* intermetallic Fe3Au5CoNi (No. 6): PET-OMat-S (machine-learned potential) volume of the unit cell (Z = 1) 149.1 Å³